Calculated properties

When TaNiB [Cmcm] is calculated with BEEF-vdW, the D(E) averaged from about 0.2 eV below to about 0.2 eV above EF is 0.345 states/eV per atom.
We ran DFT-r2SCAN on V4GaC2As [P-6m2] and found that its room-temperature resistivity is 33.3 micro-ohm cm.
We ran DFT-r2SCAN on Sr₃Cu₂IrO₉ [P-3m1, trigonal] and found that its density of states at the Fermi energy including spin-orbit interaction is 0.17 per eV per atom.
When CdSb [Pbca] is calculated with OFR2, the B0 is 47 GPa.
We ran DFT-r2SCAN on Y₄SbPS₂ [P2/m, monoclinic] (remark: metallic, and in good metals electrons carry most of the heat) and found that its bulk-to-shear modulus ratio is 1.54, its longitudinal sound velocity vL is 5.58 km/s, its shear wave velocity is 3.29 km/s, its mean sound speed is 3.65 km/s, its Debye temperature is 378 K and its minimum phonon thermal conductivity is 0.82 W/mK.
We ran DFT-PBEsol on Co6Ni2AgAl6 [Fmmm] and found that its D(E) averaged from about 0.4 eV below to about 0.4 eV above EF is 0.736 states/eV per atom, its spin polarisation in the vicinity of the Fermi level is -40.37 % and its max. atomic spin moment ms is 1.216 μB.
We ran r2SCAN with HSE06 band edges on F on O's site in MgZn3O4 [Pmn21] (site 2a at 0 0.83 0.12, in the growth that favours it most) and found that its defect formation energy at mid-gap is -0.30 eV.
We ran HSE06 with spin–orbit coupling on negative charge carriers (e⁻) in MgZn₇O₈ [P3m1, trigonal] and found that its maximum PF/τ at 300 K is 2.1 ×10¹⁰ W/(m K² s), its maximum PF/τ at 600 K is 5.9 ×10¹⁰ W/(m K² s) and its maximum PF/τ at 900 K is 11 ×10¹⁰ W/(m K² s).
When a (001)-oriented surface of KSn₂Cl₅ [I4/mcm, tetragonal] (half a layer of Sn₂Cl termination above 2 Cl, from the bulk band edges) is calculated with DFT-HSE06, the CBM depth below vacuum is 2.76 eV.
We ran r2SCAN+rVV10 on silver gallium sulfide (110) with a gallium phosphide (110) overlayer (remark: this method missed its lab check) and found that its VBO (GaP relative to AgGaS₂) is 0.39 eV and its CBO (GaP relative to AgGaS₂) is 0.59 eV.
When Ti3GaC2 [P63/mmc] is calculated with DFT-r2SCAN, the avg. on-site spring constant k of Ti is 273 N/m, the avg. on-site spring constant k of Ga is 80 N/m and the avg. on-site spring constant k of C is 264 N/m.
When p-type carriers in Sr₂InGaS₅ [Cmc2₁, orthorhombic] is calculated with HSE06 with spin–orbit coupling, the S (300 K, doping 1e+18 cm⁻³) is 574 μV/K, the S (300 K, doping 1e+19 cm⁻³) is 380 μV/K, the S (300 K, doping 1e+20 cm⁻³) is 211 μV/K and the S (300 K, doping 1e+21 cm⁻³) is 90 μV/K.